At the PBEsol+DMFT level, MgPt4PdSb in P4/mmm (-0.75% biaxial strain in the (001) plane) shows an electronic heat capacity coefficient γ of 5.187 mJ/(mol K²).

At the PBEsol+DMFT level, a δ-Al3Ni2(11-20) slab (thickness t = 4.0 Å) shows an electronic heat capacity coefficient γ of 10.950 mJ/(mol K²).

According to PBEsol+DMFT, CrCu3Te2Se2 in Cmm2, orthorhombic has an electronic heat capacity coefficient γ of 65.304 mJ/(mol K²).

According to PBEsol+DMFT, TaMoCo5Ni in P4/mmm, tetragonal has an electronic heat capacity coefficient γ of 32.688 mJ/(mol K²).

According to PBEsol+DMFT, MgTiAuAg in F-43m has an electronic heat capacity coefficient γ of 7.016 mJ/(mol K²).

At the PBEsol+DMFT level, B2 cobalt monosilicide (CoSi) (-0.8% [001] uniaxial strain) shows an electronic heat capacity coefficient γ of 6.806 mJ/(mol K²). Experiment gives unstrained CoSi (P213) a Sommerfeld coefficient of 1.3 mJ/(mol K²).

According to PBEsol+DMFT, titanium(III) sulfide (Ti2S3) in C2/m, monoclinic has an electronic heat capacity coefficient γ of 10.015 mJ/(mol K²).

At the PBEsol+DMFT level, molybdenum ditelluride (MoTe2) in C2/m, monoclinic shows an electronic heat capacity coefficient γ of 2.130 mJ/(mol K²).

According to PBEsol+DMFT, Fe2B in I4/mcm has an electronic heat capacity coefficient γ of 35.49 mJ/(mol K²). In the lab, Fe2B (I4/mcm) shows a Sommerfeld coefficient of 10.641 mJ/(mol K²).

At the PBEsol+DMFT level, TaIrCo4 in F-43m, cubic (+1.5% biaxial strain parallel to (001), zero out-of-plane strain) shows an electronic heat capacity coefficient γ of 81.18 mJ/(mol K²).

At the PBEsol+DMFT level, Ir2Cu2SO5 in Cm, monoclinic shows an electronic heat capacity coefficient γ of 20.03 mJ/(mol K²).

According to PBEsol+DMFT, VCrPt2 in P4/mmm, tetragonal ((2,2) superlattice) has an electronic heat capacity coefficient γ of 31.836 mJ/(mol K²).

At the PBEsol+DMFT level, VPd3 in P63/mmc shows an electronic heat capacity coefficient γ of 30.448 mJ/(mol K²).

At the PBEsol+DMFT level, Fe3As in Pm-3m, cubic shows an electronic heat capacity coefficient γ of 112.92 mJ/(mol K²).

At the PBEsol+DMFT level, ZrWCrC in P-6m2, hexagonal (lattice fixed to that of ZrTaCrC) shows an electronic heat capacity coefficient γ of 13.080 mJ/(mol K²).

At the PBEsol+DMFT level, Sr2Mo2CP2 in C2/m, monoclinic (lattice fixed to that of Sr2Mn2CP2) shows an electronic heat capacity coefficient γ of 15.358 mJ/(mol K²).

At the PBEsol+DMFT level, a La2Ni3Si2(001) slab in C2/m, monoclinic (thickness t = 5.9 Å) shows an electronic heat capacity coefficient γ of 11.571 mJ/(mol K²).

According to PBEsol+DMFT, Ti3Co3NiPtAl2 in Cm, monoclinic (uniaxial ε_[010] = -3.6%, ε⊥ = 0) has an electronic heat capacity coefficient γ of 32.41 mJ/(mol K²).

According to PBEsol+DMFT, Ni5MgAs in P4/mmm, tetragonal has an electronic heat capacity coefficient γ of 19.558 mJ/(mol K²).

At the PBEsol+DMFT level, Ti6Sb2O in C2/m shows an electronic heat capacity coefficient γ of 28.530 mJ/(mol K²).

According to PBEsol+DMFT, MoRu in Pm-3m, cubic has an electronic heat capacity coefficient γ of 15.210 mJ/(mol K²).

At the PBEsol+DMFT level, Nb2Co7 in C2/m, monoclinic (-1.6% isotropic strain within the (100) plane) shows an electronic heat capacity coefficient γ of 57.852 mJ/(mol K²).

At the PBEsol+DMFT level, ZrNbCB in P4/mmm, tetragonal shows an electronic heat capacity coefficient γ of 2.268 mJ/(mol K²).

According to PBEsol+DMFT, Hf3Co in Pm-3n, cubic has an electronic heat capacity coefficient γ of 14.128 mJ/(mol K²).